With r2SCAN+rVV10 with HSE06 band edges, we obtain for CdTe(110) deposited on BAs(110) a valence offset (film less substrate) of -0.778 eV and a conduction offset (film less substrate) of -1.24 eV.

With r2SCAN+rVV10 with HSE06 band edges, we obtain for N on the Se site in monoclinic CsCdAsSe3 (P21/c) (site 4e at 0.34 0.65 0.63, in the growth that favours it most) a formation energy with Fermi level at valence band top (charge +1) of 2.67 eV, a formation energy with Fermi level at valence band top (charge 0) of 2.85 eV and a formation energy with Fermi level at valence band top (charge -1) of 4.29 eV.